## trigonal Te [P3121]
PBEsol+D4 results
unit cell volume (3 atoms): 92.55 Å³

## Pb2TiCrO6 [P4/mmm]
SevenNet-l3i5 (machine-learned potential) results
unit cell volume: 122.5 Å³
number of formula units Z: 1

## Li2LaYS4 [I-4m2]
SCAN results
unit cell volume: 357.2 Å³
number of formula units Z: 2

## MoP [Pnma]
DFT (r2SCAN) results
unit cell volume: 116.2 Å³
number of formula units Z: 4

## NiPtCuAl [F-43m]
MACE-MPA-0 (machine-learned potential) results
unit cell volume (16 atoms): 209.9 Å³
volume per atom: 13.12 Å³

## C5H5ClIN [P21/m]
rVV10 results
unit cell volume (26 atoms): 360.3 Å³

## Mg3Sn2S2Te3 [R3m]
hybrid DFT (HSE06) results
unit cell volume (hexagonal axes, 30 atoms): 755.6 Å³

## Nb4InGaC2 [P-6m2]
PET-MAD-S 1.6 (machine-learned potential) results
unit cell volume: 121.3 Å³
number of formula units Z: 1
volume per atom: 15.16 Å³